Simulation summary

Crystal & Symmetry & Functional & Bandgap (r2SCAN, SOC included) [eV] \\
\hline
HgPoI & C2/m & r²SCAN + SOC & 0.35 \\
Li2CaCeTe4 & P2/m, #10 & r²SCAN + SOC & 0.36 \\
RbPtPaSe3 & Cmcm, #63 & r²SCAN + SOC & 0.33 \\
K3WO(SH)S3 & Pmn2_1, #31 & r²SCAN + SOC & 2.55 \\
LiPbAuS2 & P2/c, #13 & r²SCAN + SOC & 0.61 \\
calcium thiosilicate (Ca2SiS4) & P2_1/m, #11 & r²SCAN + SOC & 2.89 \\
C12H8BrCuN2 & P-1, #2 & r²SCAN + SOC & 1.14 \\